First-principles data

Formula	Space group	Case	Functional	Result
CuPt2Sc4	No. 166	-	r²SCAN	density of states at the Fermi level with spin-orbit coupling 0.68 per eV per atom; cohesive energy Ec including the spin-orbit interaction 5.21 eV/atom
8H-ZnS	No. 186	S-on-Zn antisite defect (S_{Zn}), 2b site (1/3, 2/3, 0.75)	HSE06	(+2/+1) defect level above the top of the valence band 0.07 eV; (+2/+1) defect level below the bottom of the conduction band 3.32 eV; (+1/0) defect level above the top of the valence band 0.68 eV; (+1/0) defect level below the bottom of the conduction band 2.71 eV; (0/-1) defect level above the top of the valence band 2.07 eV; (0/-1) defect level below the bottom of the conduction band 1.31 eV
Au2PdSrGe	No. 44	-	r²SCAN	imaginary part of the interband dielectric function at 0.5 eV 60; imaginary part of the interband dielectric function at 0.75 eV 30; imaginary part of the interband dielectric function at 1 eV 21; imaginary part of the interband dielectric function at 1.25 eV 19; imaginary part of the interband dielectric function at 1.5 eV 14; imaginary part of the interband dielectric function at 2 eV 14
Ru2MoV3	No. 65	-	r²SCAN	avg. Bader vol. (V) 9.7 Å3; avg. Bader vol. (Mo) 16.5 Å3; avg. Bader vol. (Ru) 18.1 Å3
Ni2Si(010) surface	No. 59	9.4 Å thick layer	PBEsol	electronic DOS in a window of about ±0.2 eV centered on the Fermi energy 0.657 states/eV per atom
Mg3CaSi4O12	No. 5	-	r²SCAN	B/G 1.57; speed of sound (longitudinal) 7.74 km s⁻¹; transverse elastic wave velocity vt 4.54 km s⁻¹; Debye sound velocity vD 5.04 km s⁻¹; Debye temperature (ΘD) 678 K; minimum lattice thermal conductivity κ_min 1.9 W m⁻¹ K⁻¹
AgCuCa	No. 187	-	r²SCAN	ρλ product along the least favorable axis 18.0 ×10⁻¹⁶ Ω m²
YCe3La4N8	No. 166	-	r²SCAN	partial DOS of La 5d states at EF per eV and La atom 0.39; partial DOS of La 4f states at EF per eV and La atom 0.042; partial DOS of Ce 5d states at EF per eV and Ce atom 0.23; partial DOS of Ce 4f states at EF per eV and Ce atom 1.85; partial DOS of Y 4d states at EF per eV and Y atom 0.18; partial DOS of N 2p states at EF per eV and N atom 0.037
Sr2CdZrS5	Cmc21	-	r2SCAN shifted to the HSE06 gap	refractive index n (λ → ∞) 2.46; electronic part of the relative permittivity (εel) 6.03; refractive index at 589 nm 2.70; birefringence in the long-wavelength limit 0.109; optical anisotropy Δn (589 nm) 0.248; direct absorption onset at α = 1 μm⁻¹ 2.28 eV
Pt6PaLi	No. 123	-	r²SCAN	Pa 6d electron count per atom (filled states) 3.4; EF-referenced center of mass of the occupied Pa 6d partial DOS -4.19 eV; Pa 5f electron count per atom (filled states) 1.7; EF-referenced center of mass of the occupied Pa 5f partial DOS -2.76 eV; Pt 5d electron count per atom (filled states) 8.9; EF-referenced center of mass of the occupied Pt 5d partial DOS -3.30 eV
BaCO3	No. 160	-	HSE06	calculated bandgap energy 6.42 eV
In6Pd5Rh	No. 65	-	r²SCAN	imaginary part of the interband dielectric function at 3 eV 9.0; imaginary part of the interband dielectric function at 5 eV 7.2
HgBa2AsP	No. 36	-	r2SCAN+rVV10	Vzz at the As nucleus -17.9 ×10²¹ V/m²; ηQ(As) 0.99; As quadrupolar coupling magnitude 135 MHz; frequency of the uppermost As NQR line 77.4 MHz; Vzz at the P nucleus -7.74 ×10²¹ V/m²; ηQ(P) 0.71
Tl2Ge3Cl8	No. 12	-	r2SCAN+rVV10	average net Bader charge per Tl atom 0.77 e; average net Bader charge per Ge atom 1.18 e; average net Bader charge per Cl atom -0.63 e
anatase (TiO2)	-	N–H defect pair (N_{O}–H_{i})	HSE06	metastable (+5/+4) defect level above the top of the valence band 2.23 eV; metastable (+5/+4) defect level below the bottom of the conduction band 1.42 eV; metastable (+4/+3) defect level above the top of the valence band 1.89 eV; metastable (+4/+3) defect level below the bottom of the conduction band 1.76 eV; metastable (+3/+2) defect level above the top of the valence band 1.75 eV; metastable (+3/+2) defect level below the bottom of the conduction band 1.90 eV
KTaO3–CaHfO3 heterointerface, coherently strained to (001)-oriented KTaO3	-	-	a dielectric-dependent hybrid with spin–orbit coupling	valence band discontinuity ΔEv (positive if higher in the first layer) 0.260 eV; calculated bandgap of the first layer 3.775 eV; calculated bandgap of the second layer 6.695 eV